DFT results

| compound | space group | theory | remark | result |
|---|---|---|---|---|
| HgS3TeZn3 | R3m | PBEsol | - | conventional cell volume (hexagonal axes, 24 atoms) 542.0 Å³ |
| Ba2GeO6Zr | I4/mmm | PBEsol | - | conventional cell volume 262.6 Å³; number of atoms in the cell 20; volume per atom 13.13 Å³ |
| TlCrCl3 | C2/c | r2SCAN+rVV10 | - | conventional cell volume (Z = 4) 497.4 Å³ |
| SrAl2O4 | P21/c | HSE06 | - | conventional cell volume (Z = 8) 761.0 Å³ |
| GaN3Sc2 | P21/m | PET-OMAD-S (machine-learned potential) | - | conventional cell volume 127.0 Å³; number of atoms in the cell 12 |
| cubic CsI3Sn | - | r2SCAN | - | conventional cell volume 239.6 Å³; number of formula units Z 1; volume per atom 47.92 Å³ |
| AlAs2Ga | P3m1 | PBE | - | conventional cell volume 94.56 Å³; number of formula units Z 1; volume per atom 23.64 Å³ |
| Co2Ni2Pt | R3m | EAM (force field) | - | conventional cell volume (hexagonal axes) 176.8 Å³; number of atoms in the cell 15 |
| PtPdSe4 | C2/m | r2SCAN+D3(BJ) | - | conventional cell volume 267.1 Å³; number of atoms in the cell 12 |
| CdO2Zn | P-6m2 | r2SCAN | - | conventional cell volume (4 atoms) 54.71 Å³ |
| CuTi5 | Cmmm | PBEsol | - | conventional cell volume (12 atoms) 187.8 Å³ |
| MnPt6Zn5 | Immm | PBEsol | not the ground state | conventional cell volume 336.0 Å³; number of formula units Z 2 |
| Fe2O8Si2Sr | P-3 | r2SCAN+U | - | conventional cell volume 189.7 Å³; number of atoms in the cell 13; volume per atom 14.59 Å³ |
| LiNO3 | R-3c | r2SCAN+D4 | - | conventional cell volume (hexagonal axes) 279.3 Å³; number of formula units Z 6 |
| Sn2Ta | Fddd | r2SCAN | - | conventional cell volume 1073 Å³; number of formula units Z 16 |
| Al2BN3 | I-4m2 | revPBE | - | conventional cell volume 109.8 Å³; number of atoms in the cell 12 |